DFT results

[HSE06, on the structure from r²SCAN, of the electrons alone, at long wavelengths] Gd2Be3W2O12 (space group I41/acd): optical index n = 2.041, birefringence = 0.071
[HSE06+D3] zinc-blende SZn (space group F-43m, #216) (remark: of the electrons alone, at long wavelengths): optical index n = 2.27, birefringence = 0.000 [measured: refractive index = 2.36 (β, single crystal, at 600 nm); SZn (wurtzite, P63mc): size of the birefringence = 0.02]
[r²SCAN, of the electrons alone, at long wavelengths] Al4Li4Nb4O25Ti2W (space group P1, #1): optical index n = 2.121, birefringence = 0.186
[r²SCANh] celestine (O4SSr) (space group Pnma, #62) (remark: of the electrons alone, at long wavelengths): optical index n = 1.62, birefringence = 0.0108 [measured: refractive index = 1.622 (celestine), size of the birefringence = 0.009 (celestite, single crystal, at 589 nm)]